wolframite-type InVO4 (+1.5% biaxial strain parallel to (100)) was studied in DFT-r2SCAN, where its lowest optical phonon at the zone centre (negative if imaginary) equals 78.85 cm⁻¹, its mean electronic relative permittivity equals 6.181 and its long-wavelength refractive index (mean over directions) equals 2.486.

Within DFT-r2SCAN, BaRu2Sn2 (I4/mmm) is found to have a lowest optical phonon at the zone centre (negative if imaginary) of 80.46 cm⁻¹.

Within DFT-HSE06, tetragonal WMoSn intermetallic (I4/mmm, No. 139) (under 3 GPa) is found to have a lowest optical phonon at the zone centre (negative if imaginary) of 66.68 cm⁻¹.

tetragonal RhPd3Zn4 intermetallic (P4/mmm, No. 123) was studied in DFT-HSE06, where its lowest optical phonon at the zone centre (negative if imaginary) equals 87.19 cm⁻¹.

tetragonal Au2Cu intermetallic (I4/mmm, No. 139) was studied in EAM (force field), where its lowest optical phonon at the zone centre (negative if imaginary) equals 77.35 cm⁻¹.

tetragonal strontium iridium arsenide SrIr2As2 (I4/mmm, No. 139) was studied in PET-MAD-S 1.6 (machine-learned potential), where its lowest optical phonon at the zone centre (negative if imaginary) equals 85.19 cm⁻¹.

Within DFT-HSE06, cubic strontium aluminum oxide Sr3AlO (Pm-3m, No. 221) (in the Sr3InO lattice) is found to have a lowest optical phonon at the zone centre (negative if imaginary) of 85.05 cm⁻¹.

Within vdW-DF2, monoclinic indium selenide InSe (C2/m, No. 12) (-4.5% [001] uniaxial strain, lateral dimensions fixed) is found to have a lowest optical phonon at the zone centre (negative if imaginary) of 51.45 cm⁻¹.

Within SG4, rhombohedral strontium thorium bromide SrThBr6 (R-3, No. 148) is found to have a lowest optical phonon at the zone centre (negative if imaginary) of 32.35 cm⁻¹.

Within DFT-r2SCAN, monoclinic Li2ThGeSe4 (P2/m, No. 10) is found to have a lowest optical phonon at the zone centre (negative if imaginary) of -78.47 cm⁻¹, a mean electronic relative permittivity of 7.999 and a long-wavelength refractive index (mean over directions) of 2.828.

Within DFT-r2SCAN, Hg7S3SeTe3 (R3m) (on the lattice of Cd7S3SeTe3) is found to have a lowest optical phonon at the zone centre (negative if imaginary) of 10.65 cm⁻¹.

orthorhombic TaMoAu2 intermetallic (Cmmm, No. 65) was studied in PET-OMAD-S (machine-learned potential), where its lowest optical phonon at the zone centre (negative if imaginary) equals 67.55 cm⁻¹.

Within DFT-PBEsol, trigonal Ta2Os intermetallic (P-3m1, No. 164) is found to have a lowest optical phonon at the zone centre (negative if imaginary) of 139.7 cm⁻¹.

tetragonal yttrium niobium vanadium silicide Y4NbV3Si4 (I-42m, No. 121) was studied in DFT-r2SCAN (remark: doubtful), where its lowest optical phonon at the zone centre (negative if imaginary) equals 119.1 cm⁻¹.

Within DFT-r2SCAN, In5Ga2P3As4 (R3m) is found to have a lowest optical phonon at the zone centre (negative if imaginary) of 28.64 cm⁻¹, a mean lattice thermal conductivity at 300 K of 15.09 W/(m K), a lattice thermal conductivity across the c axis at 300 K of 16.18 W/(m K), a lattice thermal conductivity along the c axis at 300 K of 12.90 W/(m K) and a mean lattice thermal conductivity at 300 K with a single isotope of each element of 15.15 W/(m K).

Within DFT-HSE06, hexagonal Sc2ZnAl3 intermetallic (P6_3/mmc, No. 194) is found to have a lowest optical phonon at the zone centre (negative if imaginary) of 103.9 cm⁻¹.

Within DFT-PBEsol, tetragonal Na2CdGeSe4 (I-42m, No. 121) is found to have a lowest optical phonon at the zone centre (negative if imaginary) of 52.03 cm⁻¹.

tetragonal NiPtPd4Au2 intermetallic (I4/mmm, No. 139) was studied in EAM (force field), where its lowest optical phonon at the zone centre (negative if imaginary) equals 70.34 cm⁻¹.

rhombohedral ordered Sn0.9Si0.1 (R3m, No. 160) (+3% biaxial strain parallel to (0001)) was studied in DFT-PBEsol, where its lowest optical phonon at the zone centre (negative if imaginary) equals 25.03 cm⁻¹.

Within r2SCAN+D3(BJ)-ATM, Ba2GaNbO6 (Fm-3m) (+3% biaxial strain in the (111) plane, other dimensions held) is found to have a lowest optical phonon at the zone centre (negative if imaginary) of 113.4 cm⁻¹, a mean electronic relative permittivity of 4.758, a long-wavelength refractive index (mean over directions) of 2.181 and a birefringence (extraordinary less ordinary index) of -0.017.

cubic zinc copper silicide ZnCuSi (F-43m, No. 216) was studied in DFT (LDA), where its lowest optical phonon at the zone centre (negative if imaginary) equals 142.6 cm⁻¹.

Within DFT-HSE06, tetragonal magnesium mercury beryllium telluride MgHg2BeTe4 (P-4m2, No. 115) is found to have a lowest optical phonon at the zone centre (negative if imaginary) of 25.84 cm⁻¹.

Within DFT-PBEsol, tetragonal InGa2P2As (I-4m2, No. 119) (under 1 GPa) is found to have a lowest optical phonon at the zone centre (negative if imaginary) of 68.63 cm⁻¹, a mean lattice thermal conductivity at 300 K of 32.71 W/(m K), a lattice thermal conductivity across the c axis at 300 K of 35.27 W/(m K) and a mean lattice thermal conductivity at 300 K with a single isotope of each element of 33.23 W/(m K).

Within PET-OMat-S (machine-learned potential), cubic ruthenium gallium germanide Ru2GaGe (Fm-3m, No. 225) is found to have a lowest optical phonon at the zone centre (negative if imaginary) of 145.7 cm⁻¹.

Within DFT-HSE06, Rb2Na2MgZn3As4 (Fmm2) (at 3 GPa) is found to have a lowest optical phonon at the zone centre (negative if imaginary) of 78.91 cm⁻¹.

SnGeN2 (I-42d) was studied in PET-MAD-S 1.6 (machine-learned potential), where its lowest optical phonon at the zone centre (negative if imaginary) equals -249.7 cm⁻¹.

Within DFT (LDA), monoclinic NaO2F2 (C2/m, No. 12) is found to have a lowest optical phonon at the zone centre (negative if imaginary) of 60.77 cm⁻¹.

tetragonal rubidium sodium niobium oxide Rb2NaNbO4 (I-42m, No. 121) was studied in SevenNet-l3i5+D3(BJ) (machine-learned potential), where its lowest optical phonon at the zone centre (negative if imaginary) equals 62.19 cm⁻¹.

half-Heusler LiZnN (under uniaxial strain of +1% in the [111] direction) was studied in DFT-PBEsol, where its lowest optical phonon at the zone centre (negative if imaginary) equals 326.2 cm⁻¹, its mean lattice thermal conductivity at 300 K equals 14.55 W/(m K), its lattice thermal conductivity across the c axis at 300 K equals 14.62 W/(m K), its lattice thermal conductivity along the c axis at 300 K equals 14.43 W/(m K) and its mean lattice thermal conductivity at 300 K with a single isotope of each element equals 16.98 W/(m K).

Within DFT-r2SCAN, rhombohedral LaZnPO (R-3m, No. 166) (-4.5% [11-20] uniaxial strain, lateral dimensions fixed) is found to have a lowest optical phonon at the zone centre (negative if imaginary) of 73.28 cm⁻¹.

trigonal potassium thallium sulfide KTlS (P3m1, No. 156) was studied in DFT-PBEsol, where its lowest optical phonon at the zone centre (negative if imaginary) equals 86.95 cm⁻¹, its mean electronic relative permittivity equals 5.739, its long-wavelength refractive index (mean over directions) equals 2.396 and its birefringence (extraordinary less ordinary index) equals -0.265.

hexagonal potassium lutetium oxide KLuO2 (P6_3/mmc, No. 194) was studied in DFT (LDA), where its lowest optical phonon at the zone centre (negative if imaginary) equals 44.90 cm⁻¹, its mean electronic relative permittivity equals 3.804, its long-wavelength refractive index (mean over directions) equals 1.950 and its birefringence (extraordinary less ordinary index) equals -0.158.